Computed values

Crystal, Symmetry, System, Theory, Remark, Result
(010)-oriented monoclinic Rb2ZrCl4Br2 surface, "C2/m, No. 12", film thickness 14.5 Å, PET-OMAD-S+D3(BJ) (machine-learned potential), doubtful, surface energy 0.24 J/m²
hexagonal LuNiAl, "P-62m, No. 189", -, r²SCAN, -, "electrons per atom (filled shells, Lu 5d) 2.3; band centre from the Fermi level (filled shells, Lu 5d) -2.44 eV; electrons per atom (filled shells, Lu 4f) 14; band centre from the Fermi level (filled shells, Lu 4f) -4.48 eV; electrons per atom (filled shells, Ni 3d) 8.9; band centre from the Fermi level (filled shells, Ni 3d) -2.02 eV"
monoclinic KZn4(BO3)3, "P2/c, No. 13", structure relaxed at the r²SCAN level, DD-RSH-CAM with spin-orbit coupling, -, calculated least direct gap 7.36 eV
KCl, -, -, r2SCAN+rVV10, -, mean phonon frequency (K) 121 cm-1; mean phonon frequency (Cl) 125 cm-1
trigonal LiInMo3O8, "P3m1, No. 156", calculated at 300 K, r2SCAN+U, -, lattice thermal conductivity (a) 19 W/(m K); lattice thermal conductivity (b) 19 W/(m K); lattice thermal conductivity (c) 10 W/(m K)
CdAs2, Pna21, "(110) surface, 9.9 Å film", mBEEF, -, surface electron affinity 3.59 eV
tetragonal NaCaBN2, "I-4m2, No. 119", -, PET-MAD-S 1.6 (machine-learned potential), -, shear modulus (Hill average) 9.25 GPa; Young's modulus (Hill average) 26.34 GPa; elastic constant C11 81.39 GPa; elastic constant C12 49.92 GPa; elastic constant C13 43.46 GPa; elastic constant C33 85.13 GPa
orthorhombic MgZrNi, "Cmcm, No. 63", -, r²SCAN, -, resistivity times mean free path along worst axis 28.6 ×10⁻¹⁶ Ω m²
monoclinic CuAlTeSe, "Cc, No. 9", V(Se) center, HSE06, -, transition level above valence band (+2/0) 0.34 eV; transition level below conduction band (+2/0) 1.82 eV; transition level above valence band (0/-1) 1.09 eV; transition level below conduction band (0/-1) 1.07 eV; transition level above valence band (-1/-2) 1.61 eV; transition level below conduction band (-1/-2) 0.55 eV
monoclinic MgZn3SeTe3, "Cm, No. 8", "neutral V(Zn) center (next to 4 Te), 32-atom supercell, referenced to the pure elements", PBEsol, -, formation energy 2.28 eV
glassy B27H24N27Si22 (2.616 g/cc), -, -, r2SCAN+rVV10, a learned potential made the glass; the glass is under strong stress, harmonic heat capacity (100 K) 0.190 J/(g K); harmonic heat capacity (150 K) 0.363 J/(g K); harmonic heat capacity (200 K) 0.537 J/(g K); harmonic heat capacity (250 K) 0.702 J/(g K); harmonic heat capacity (300 K) 0.850 J/(g K); harmonic heat capacity (400 K) 1.09 J/(g K)
Ta2NbWS8, Imm2, -, rev-vdW-DF2, -, calculated band gap 0.00 eV